With derived from G0W0@r2SCAN, we obtain for K4BeP2 (R-3m) a distance of the one-shot GW band gap from 2.3 eV of 0.21 eV.